Calculated properties

Crystal	Symmetry	Theory	Volume [Å³ per atom]
Sr5Fe3W2O15	I4/m	r2SCAN+U	12